r2SCAN predicts that orthorhombic lithium metathiogermanate (Li2GeS3) [Cmc21, no. 36] has a density-of-states mass of the electrons of 1.99 mₑ, a density-of-states mass of the holes of 2.26 mₑ, an electrons' least distance to the next band, among the states near their edge of 0.19 eV, an electron mass in the lightest direction of 0.68 mₑ, an electron mass in the heaviest direction of 1.10 mₑ and a distance from the electrons' edge to the other spin's of 0.00 eV.
r²SCAN+rVV10 predicts that triclinic Sn3S2O24Se4 [P-1, no. 2] has a density-of-states mass of the electrons of 0.68 mₑ, a density-of-states mass of the holes of 10.59 mₑ, an electrons' least distance to the next band, among the states near their edge of 1.35 eV, an electron mass in the lightest direction of 0.61 mₑ, an electron mass in the heaviest direction of 0.91 mₑ and a distance from the electrons' edge to the other spin's of 0.00 eV.
a calculation of effective masses (r²SCAN on HSE06's structure, without spin-orbit coupling) gives tetragonal Zr3GeO8 [I-42m, no. 121] a density-of-states mass of the electrons of 2.72 mₑ, a density-of-states mass of the holes of 4.14 mₑ, a mean hole mass of 2.62 mₑ, an electrons' least distance to the next band, among the states near their edge of 0.00 eV, an electron mass in the lightest direction of 1.13 mₑ and an electron mass in the heaviest direction of 3.85 mₑ.